Task: estimate the r2SCAN result for TaVSb4 (Cm, #8).
Answer: unit cell volume 262.1 Å³, number of formula units Z 2 and volume per atom 21.84 Å³

Q: What does rVV10 give for Hf3S5Te (P31m, #157)?
A: The unit cell volume (Z = 1) is 223.0 Å³.

Task: estimate the rev-vdW-DF2 result for scandium monosulfide (P63/mmc, #194).
Answer: unit cell volume 71.19 Å³ and number of atoms in the cell 4

Task: estimate the PBEsol result for NiIn5 (I4/mcm, #140).
Answer: unit cell volume 520.0 Å³, number of formula units Z 4 and volume per atom 21.67 Å³

Task: estimate the PET-OMAD-S+D3(BJ) (machine-learned potential) result for Al2PSb (R3m, #160).
Answer: unit cell volume (hexagonal axes, 12 atoms) 284.9 Å³

Q: What does PBEsol give for Nb2In7C (R-3m, #166)?
A: The unit cell volume (hexagonal axes) is 637.2 Å³ and the number of formula units Z is 3.

Task: estimate the HSE06+D3 result for Bi3Sb3Se4S2Te3 (P1, #1).
Answer: unit cell volume (15 atoms) 440.8 Å³

Q: What does r2SCAN+D3(BJ) give for W2MoS5Se (Cm, #8)?
A: The unit cell volume is 330.9 Å³ and the number of atoms in the cell is 18.

Q: What does r2SCAN give for In3Ga2ScN6 (Pmm2, #25)?
A: The unit cell volume (Z = 1) is 167.5 Å³.

Q: What does PBEsol give for half-Heusler HfNiSn (F-43m) (remark: doubtful)?
A: The unit cell volume (Z = 4) is 219.7 Å³ and the volume per atom is 18.31 Å³.

Task: estimate the MACE-MPA-0 (machine-learned potential) result for titanium dioxide (P3121, #152).
Answer: unit cell volume (Z = 3) 177.5 Å³ and volume per atom 19.72 Å³

Task: estimate the r2SCAN result for CuAg3Cd2Ge2S4Se4 (C2, #5).
Answer: unit cell volume (Z = 2) 760.4 Å³

Task: estimate the rev-vdW-DF2 result for graphite (carbon) (P63/mmc, #194).
Answer: unit cell volume (4 atoms) 34.83 Å³

Q: What does PBEsol give for CdCoSn2O6 (R3, #146)?
A: The unit cell volume (hexagonal axes) is 360.1 Å³ and the number of formula units Z is 3.

Task: estimate the r2SCAN result for In4Ga3Sn2 (C2/c).
Answer: unit cell volume (36 atoms) 882.0 Å³

Task: estimate the BEEF-vdW result for ZnHfAs2 (R-3m, #166).
Answer: unit cell volume (hexagonal axes) 244.4 Å³, number of atoms in the cell 12 and volume per atom 20.37 Å³